Simulation summary

Crystal & Functional & Remark & Result & experiment \\
\hline
Y3Si5/GaSb(110) Schottky junction & r²SCAN with HSE06 band edges & this method failed a lab check: a barrier's change between two contacts on one III–V crystal; this method failed a lab check: a barrier's change between two nitrides or other such compounds on Si or Ge & Schottky barrier Φn 0.34 eV; Schottky barrier Φp 0.20 eV & - \\
VPt2/AlGaN2(000-1) Schottky junction & r²SCAN with HSE06 band edges & this method failed its lab check & Schottky barrier Φn 1.76 eV; Schottky barrier Φp 2.43 eV & - \\
W5Si3/BAs(001) Schottky junction & r²SCAN with HSE06 band edges & this method failed its lab check & Schottky barrier Φn 1.36 eV; Schottky barrier Φp 0.40 eV & - \\
Fm-3m LaS(100) on I4/mcm Ba3TiS5(001) & r²SCAN+rVV10 with HSE06 band edges & this method failed a lab check: a barrier's change between two metals on one substrate & Schottky barrier Φn 0.284 eV; Schottky barrier Φp 1.92 eV & - \\
Mo3Ge(100) [Pm-3n] deposited on Sb2S3(100) [Pnma] & r²SCAN+rVV10 with HSE06 band edges & this method failed a lab check: a barrier's change between two metals on one substrate & Schottky barrier Φn 0.603 eV; Schottky barrier Φp 1.18 eV & - \\
Si0.9Mg0.1O1.9/monolayer MoS2 interface & r²SCAN with hybrid band edges & a learned potential made the glass; this method failed its lab check & electron barrier from the semiconductor into the insulator 2.899 eV; hole barrier from the semiconductor into the insulator 3.879 eV & - \\
Ca2In/InGaAs2(001) Schottky junction & r²SCAN with HSE06 band edges & this method failed its lab check & Schottky barrier Φn -0.62 eV; Schottky barrier Φp 1.14 eV & - \\
Fe3Si(100) [Fm-3m] deposited on AlInN2(100) [Pmc2_1] [wurtzite (11-20)] & r²SCAN+rVV10 with HSE06 band edges & this method failed a lab check: a barrier's change between two metals on one substrate & Schottky barrier Φn 0.75 eV; Schottky barrier Φp 1.76 eV & - \\
Fm-3m Ag(100) on F-43m CdS(100), fit 2 & r²SCAN+rVV10 with HSE06 band edges & this method failed a lab check: a barrier's change between two metals on one substrate & Schottky barrier Φn 0.506 eV; Schottky barrier Φp 1.60 eV & Ag on CdS: Schottky barrier for electrons = 0.56 eV (300 K, n-type; average where reported values spread) \\
Sc3Si5/3C-SiC(001) Schottky junction & r²SCAN with HSE06 band edges & this method failed its lab check & Schottky barrier Φn -0.02 eV; Schottky barrier Φp 2.25 eV & - \\
MgAl2O4(001) (spinel type) covered by Co(0001) & r²SCAN+rVV10 with HSE06 band edges & - & Schottky barrier Φn 3.18 eV & - \\
W(110) [Im-3m] deposited on InAs(110) [F-43m] & r²SCAN+rVV10 with HSE06 band edges & this method failed a lab check: a barrier's change between two metals on one substrate & Schottky barrier Φn -0.675 eV; Schottky barrier Φp 0.966 eV & - \\